Ga4Ti11Zn9 [Cmmm]
functional: DFT-r2SCAN
shortest Zn–Ga bond length: 2.55 Å
nearest-neighbour Ti–Ti distance: 2.73 Å
shortest Ti–Ga bond length: 2.77 Å
shortest Ti–Zn bond length: 2.77 Å

AsGaRh2 [P2_1/c]
functional: DFT-r2SCAN
shortest Rh–As bond length: 2.42 Å
shortest Rh–Ga bond length: 2.51 Å

La3N4Sm [P2/c]
functional: DFT-r2SCAN
shortest Sm–N bond length: 2.54 Å
shortest La–N bond length: 2.58 Å

double perovskite Ba2LuO6Re
functional: DFT-r2SCAN
shortest Re–O bond length: 1.97 Å
shortest Lu–O bond length: 2.19 Å
shortest Ba–O bond length: 2.94 Å

AlBiO6Sr2 [Fm-3m]
functional: DFT-r2SCAN
shortest Al–O bond length: 1.91 Å
shortest Bi–O bond length: 2.07 Å
shortest Sr–O bond length: 2.81 Å

CaAg2F5 [Pbcn]
functional: DFT-r2SCAN
shortest Ag–F bond length: 2.20 Å
shortest Ca–F bond length: 2.23 Å

MoTa6W3 [P2_1/m]
functional: DFT-r2SCAN
shortest Ta–Mo bond length: 2.77 Å
shortest Ta–W bond length: 2.77 Å
nearest-neighbour Ta–Ta distance: 2.81 Å

CoRh4ZnGa2 [P4/mmm]
functional: DFT-r2SCAN
shortest Co–Rh bond length: 2.58 Å
shortest Rh–Ga bond length: 2.58 Å
shortest Rh–Zn bond length: 2.59 Å

Ag4Ge2Sr [Cmmm]
functional: DFT-r2SCAN
nearest-neighbour Ge–Ge distance: 2.49 Å
shortest Ag–Ge bond length: 2.64 Å
shortest Sr–Ge bond length: 3.38 Å

BaFeLa2N4 [Cmcm]
functional: DFT-r2SCAN
shortest Fe–N bond length: 1.82 Å
shortest La–N bond length: 2.52 Å
shortest Ba–N bond length: 2.95 Å

Ag2RuSc3 [P4/mmm]
functional: DFT-r2SCAN
shortest Sc–Ru bond length: 2.77 Å
shortest Sc–Ag bond length: 2.95 Å

AlGe3V12 [Pmmm]
functional: DFT-r2SCAN
nearest-neighbour V–V distance: 2.36 Å
shortest V–Ge bond length: 2.65 Å
shortest V–Al bond length: 2.66 Å